Calculated properties

formula & space group & method & result \\
\hline
As2CaCu2Li2 & R-3m & r2SCAN & cell volume per atom 16.8 Å³ per atom \\
cesium fluorochromate & Cc & r2SCAN & calculated bandgap energy 3.18 eV \\